Crystal & Symmetry & Method & Result \\
\hline
Au$_{8}$In$_{2}$Bi & P$\bar{1}$ & r²SCAN & ω$_{p}$ 4.93 eV; rms electron group velocity at E$_{F}$ 8.12 ×10⁵ m/s; product of resistivity and mean free path 17.9 ×10⁻¹⁶ Ω m²; lowest Drude plasma frequency 4.17 eV; maximum plasma energy ħω_p 5.62 eV; resistivity–mean free path product along the best axis 14.8 ×10⁻¹⁶ Ω m² \\
Ti$_{6}$RhAs$_{2}$ & P$\bar{6}$2m & r²SCAN & ω$_{p}$ 3.26 eV; rms electron group velocity at E$_{F}$ 2.92 ×10⁵ m/s; product of resistivity and mean free path 14.0 ×10⁻¹⁶ Ω m²; lowest Drude plasma frequency 2.16 eV; maximum plasma energy ħω_p 4.75 eV; resistivity–mean free path product along the best axis 6.80 ×10⁻¹⁶ Ω m² \\
Ca3Rh2Ga4 & C2/m & r²SCAN & ω$_{p}$ 3.11 eV; rms electron group velocity at E$_{F}$ 4.04 ×10⁵ m/s; product of resistivity and mean free path 22.0 ×10⁻¹⁶ Ω m²; lowest Drude plasma frequency 2.28 eV; maximum plasma energy ħω_p 3.73 eV; resistivity–mean free path product along the best axis 16.9 ×10⁻¹⁶ Ω m² \\
MgNi$_{9}$In$_{2}$ & R$\bar{3}$m & r²SCAN & ω$_{p}$ 3.96 eV; rms electron group velocity at E$_{F}$ 3.31 ×10⁵ m/s; product of resistivity and mean free path 12.3 ×10⁻¹⁶ Ω m²; lowest Drude plasma frequency 2.77 eV; maximum plasma energy ħω_p 4.44 eV; resistivity–mean free path product along the best axis 10.5 ×10⁻¹⁶ Ω m² \\
V6RhSn & Pm-3 & r²SCAN & ω$_{p}$ 2.43 eV; rms electron group velocity at E$_{F}$ 1.87 ×10⁵ m/s; product of resistivity and mean free path 17.2 ×10⁻¹⁶ Ω m² \\
Sc$_{6}$Ga$_{5}$Sb & Cmmm & r²SCAN & ω$_{p}$ 4.23 eV; rms electron group velocity at E$_{F}$ 4.48 ×10⁵ m/s; product of resistivity and mean free path 13.4 ×10⁻¹⁶ Ω m²; lowest Drude plasma frequency 3.88 eV; maximum plasma energy ħω_p 4.39 eV; resistivity–mean free path product along the best axis 12.2 ×10⁻¹⁶ Ω m² \\
Pd$_{5}$AgAs & P4/mmm & r²SCAN & ω$_{p}$ 3.61 eV; rms electron group velocity at E$_{F}$ 4.75 ×10⁵ m/s; product of resistivity and mean free path 18.7 ×10⁻¹⁶ Ω m²; lowest Drude plasma frequency 3.56 eV; maximum plasma energy ħω_p 3.72 eV; resistivity–mean free path product along the best axis 16.3 ×10⁻¹⁶ Ω m² \\
MnCo$_{2}$Zn & Imm2 & r²SCAN & ω$_{p}$ 5.59 eV; rms electron group velocity at E$_{F}$ 5.92 ×10⁵ m/s; product of resistivity and mean free path 12.4 ×10⁻¹⁶ Ω m²; lowest Drude plasma frequency 5.29 eV; maximum plasma energy ħω_p 5.90 eV; resistivity–mean free path product along the best axis 11.6 ×10⁻¹⁶ Ω m² \\